{"compound": "C12H10ClFN2O2", "space_group": "P-1, no. 2", "method": "r2SCAN+rVV10", "volume of the unit cell [Å³]": 560.6, "number of formula units Z": 2}
{"compound": "wurtzite CuI", "space_group": "P63mc", "method": "PBE", "volume of the unit cell (Z = 2) [Å³]": 114.1}
{"compound": "Rh3P2", "space_group": "P-4m2, no. 115", "method": "r2SCAN+rVV10", "volume of the unit cell [Å³]": 68.85, "number of atoms in the cell": 5}
{"compound": "ordered Sn3.5Si2.5C", "space_group": "R3m, no. 160", "method": "r2SCAN", "volume of the unit cell (hexagonal axes) [Å³]": 977.3, "number of atoms in the cell": 42, "volume per atom [Å³]": 23.27}
{"compound": "B3 AlP", "method": "GFN1-xTB (tight binding)", "volume of the unit cell [Å³]": 172.0, "number of atoms in the cell": 8, "volume per atom [Å³]": 21.50}
{"compound": "Ga4P3Sb", "space_group": "I-42m", "method": "MACE-MPA-0 (machine-learned potential)", "volume of the unit cell [Å³]": 365.2, "number of atoms in the cell": 16, "volume per atom [Å³]": 22.82}
{"compound": "HgAl2Se2", "space_group": "C2/m", "method": "r2SCAN", "volume of the unit cell [Å³]": 280.5, "number of atoms in the cell": 10}
{"compound": "Ba4BiS2", "space_group": "Cmcm, no. 63", "method": "LDA", "volume of the unit cell [Å³]": 1009, "number of formula units Z": 4}
{"compound": "Ti2Ni2Zn3", "space_group": "C2/m, no. 12", "method": "r2SCAN", "volume of the unit cell (Z = 2) [Å³]": 191.4}
{"compound": "KSnAs", "space_group": "P3m1, no. 156", "method": "PBEsol", "volume of the unit cell (Z = 1) [Å³]": 93.44, "volume per atom [Å³]": 31.15}
{"compound": "MoMn2C", "space_group": "Cmcm", "method": "PBEsol", "volume of the unit cell [Å³]": 160.3, "number of formula units Z": 4}
{"compound": "InSb", "method": "PBEsol", "volume of the unit cell [Å³]": 277.3, "number of formula units Z": 4}
{"compound": "Rh2IrGa8", "space_group": "C2/m", "method": "r2SCAN", "volume of the unit cell [Å³]": 346.1, "number of atoms in the cell": 22, "volume per atom [Å³]": 15.73}
{"compound": "RbCeS2", "space_group": "R-3m, no. 166", "method": "PET-OMat-S (machine-learned potential)", "volume of the unit cell (hexagonal axes, Z = 3) [Å³]": 362.9, "volume per atom [Å³]": 30.24}
{"compound": "MgNi6As4", "space_group": "P-6m2, no. 187", "method": "r2SCAN", "volume of the unit cell [Å³]": 146.5, "number of atoms in the cell": 11, "volume per atom [Å³]": 13.32}
{"compound": "GdPd3", "space_group": "Pm-3m, no. 221", "method": "LDA", "volume of the unit cell [Å³]": 65.48, "number of formula units Z": 1, "volume per atom [Å³]": 16.37}